Simulation summary

| Compound | Space group | Method | Result |
|---|---|---|---|
| ScHf3(CN2)3N3 | P21, monoclinic | r2SCAN+rVV10 | cell volume (32 atoms) 418.9 Å³; volume per atom 13.09 Å³ |
| La2YLuO6 | Pm | DFT (PBEsol) | volume of the conventional unit cell 144.6 Å³; number of formula units Z 1; volume per atom 14.46 Å³ |
| Cu2Sn | P-3m1 | r2SCAN+SOC | unit cell volume (6 atoms) 93.54 Å³; volume per atom 15.59 Å³ |
| Bi2Se3 | P21/m, monoclinic | PET-OMat-S (machine-learned potential) | volume of the unit cell 329.5 Å³; number of atoms in the cell 10 |
| TlBiSe2 | R-3m, rhombohedral | r2SCAN meta-GGA | unit cell volume (hexagonal axes, 12 atoms) 362.2 Å³ |
| BaSrNiSbO6 | F-43m, cubic | PET-OMAD-S (machine-learned potential) | unit cell volume (Z = 4) 496.7 Å³ |
| TaRu | P4/mmm | r2SCAN meta-GGA | unit cell volume (Z = 1) 31.56 Å³ |
| NH4VCl4 | I41/a, tetragonal | r2SCAN+U+rVV10 | volume of the conventional unit cell 704.4 Å³; number of formula units Z 4 |
| Ta2O5 | Cmmm, orthorhombic | r2SCAN+D3(BJ)-ATM | volume of the unit cell (Z = 2) 192.4 Å³ |
| ZrSe2 | I41/amd, tetragonal | GFN1-xTB (tight binding) | volume of the conventional unit cell 311.3 Å³; number of formula units Z 4 |
| ordered In0.375Ga0.5Al0.125Sb | Pm, monoclinic | PET-OMat-S (machine-learned potential) | cell volume (16 atoms) 518.5 Å³ |
| MgRuO4 | P2/c | r2SCAN meta-GGA | volume of the conventional unit cell (12 atoms) 128.6 Å³; volume per atom 10.72 Å³ |
| CaAgO2 | C2/m, monoclinic | r2SCAN meta-GGA | volume of the unit cell (Z = 4) 213.4 Å³ |
| Sr2Fe3O5 | P2/m | PBE+U | cell volume V 144.6 Å³; number of atoms in the cell 10 |
| chalcopyrite CdGeP2 | I-42d, tetragonal | DFT (PBEsol) | unit-cell volume 354.7 Å³; number of atoms in the cell 16; volume per atom 22.17 Å³ |
| CaGeF6 | Pna21 | r2SCAN meta-GGA | conventional cell volume 897.9 Å³; number of atoms in the cell 64 |